Calculated properties

Ag2CeGe2 (space group I4/mmm) by r²SCAN -> D_calc 8.12 g cm⁻³
Fe2GaO9Sr3 (space group P-3m1) by r2SCAN+U (remark: metallic, and in good metals electrons carry most of the heat) -> B/G ratio 1.64, longitudinal sound velocity vL 6.97 km s⁻¹, transverse acoustic velocity 4.04 km s⁻¹, average sound velocity 4.49 km s⁻¹, Debye temperature (ΘD) 594 K, minimum lattice contribution to the thermal conductivity 1.7 W/mK
Mg30CoAlO32 (space group P4/mmm) by r2SCAN+U -> E_above_hull 32 meV per atom, D_calc 3.71 g cm⁻³
ClF6PSr (space group R3m) by r²SCAN -> E_above_hull 35 meV per atom, atomization energy per atom 4.38 eV per atom, D_calc 3.12 g cm⁻³
Ir5Pt (space group P4/mmm) by r²SCAN -> L* (CIELAB colour) 89, color coordinate a* 0.00, CIELAB b* (+ yellow, − blue) 0.00, C*ab 1
Pd3Sb8Zn (space group R-3) by r²SCAN -> mean Bader basin volume V_Bader of Pd 19.9 Å^3, mean Bader basin volume V_Bader of Zn 16.0 Å^3, mean Bader basin volume V_Bader of Sb 26.0 Å^3
LiTa2 (space group P21/m), at 10 GPa by r²SCAN -> electronic density of states near the Fermi level (within about 0.2 eV) 0.812 states/eV per atom
K4Nb8O34P4Si (space group P-4m2) by r²SCAN -> non-SOC r2SCAN band gap 2.53 eV
cobalt monogermanide (space group Pnma), at 300 K by r²SCAN -> lattice contribution to the thermal conductivity along a within one grain of size 100 nm 14 W/mK, lattice thermal conductivity κL of an individual 100 nm crystallite along the b axis 9.5 W/mK, κL ∥ c (within one 100 nm grain) 9.5 W/mK
Ni6P4Sc (space group P-6m2), neutral point defect Ni_P (9-fold site), 33-atom cell by r²SCAN -> electronic density of states near the Fermi level (within about 0.4 eV) 0.542 states/eV per atom, near-EF spin polarization -12.73 %, total magnetization of the cell 1.163 μB, maximum spin magnetic moment on a single atom 0.867 μB
stack of two CaI2 monolayers by r2SCAN+rVV10 (remark: this method failed a lab check: normal stiffness) -> normal stiffness 27.9 GPa/nm
Ca3In2P4 (space group Pnnm) by r2SCAN + SOC -> intrinsic electrical conductivity divided by the relaxation time at 600 K 6.7e-05 ×10¹⁸ per Ω m s, intrinsic electrical conductivity divided by the relaxation time at 900 K 0.0052 ×10¹⁸ per Ω m s
Cl6Rb2Th (space group P21/c) by r2SCAN+rVV10 -> V/N 33.3 Å³/atom
tetragonal STO, F_i migration, singly negative by RPA+ on r2SCAN's orbitals (remark: this method missed its lab check) -> migration barrier in the (1 1 0) plane 0.93 eV
Ge3NiPd3Ti2 (space group Amm2), +3% biaxial strain in the (001) plane by PBEsol -> V/N 15.3 Å³/atom
Bi2MnO6Sc (space group C2/c) by r2SCAN+U -> band gap pressure coefficient -12.3 meV/GPa, computed change in band gap per unit volumetric strain 1.11 eV, computed direct-gap volume deformation potential aV 0.42 eV, logarithmic derivative of the magnetic moment with respect to volume 0.21, bulk modulus under hydrostatic loading 90.5 GPa
GdO2Rb (space group R-3m) by r²SCAN -> magnitude of the Gd quadrupole coupling constant 582 MHz, highest nuclear quadrupole resonance frequency of gadolinium 291 MHz, zz component of the O electric-field-gradient tensor in its principal axis system 0.31 ×10²¹ V/m², EFG asymmetry parameter η at the O site 0.04, magnitude of the O quadrupole coupling constant 0.194 MHz, highest nuclear quadrupole resonance frequency of oxygen 0.058 MHz
Ba3MoS6 (space group P1) by r²SCAN -> V/N 28.4 Å³/atom
AuRbSe (space group Cmcm), point defect H_i by r2SCAN+rVV10 with HSE06 band edges -> E(1+/0) - E_VBM 1.10 eV, E_CBM - E(1+/0) 1.55 eV, E(0/1−) - E_VBM 1.20 eV, E_CBM - E(0/1−) 1.46 eV
NiRh5Ir6 (space group Immm) by r²SCAN -> computed band-gap energy 0.00 eV
C16H16Au2Cl4CuN10 (space group C2/m) by r2SCAN+rVV10 -> D_calc 2.45 g cm⁻³
B3PtZr3 (space group P1) by r²SCAN -> V/N 13.8 Å³/atom
tungstenite (tungsten disulphide) (space group P63/mmc), Vac_W–Nb_W center by r²SCAN (remark: Nb_W–v_W(-3) may not be converged) -> pair binding energy for Nb_W′ + Vac_W′′ ⇌ (Nb_W-Vac_W)′′′ (isolated defects minus complex) -0.65 eV
CdIn5La2 (space group I4/mmm) by r²SCAN -> n(La 5d) per atom summed over filled states 2.6, normalized first moment of the occupied La 5d projected density of states about EF -1.93 eV, n(La 4f) per atom summed over filled states 0.1, normalized first moment of the occupied La 4f projected density of states about EF -1.33 eV, n(Cd 4d) per atom summed over filled states 9.9, normalized first moment of the occupied Cd 4d projected density of states about EF -9.00 eV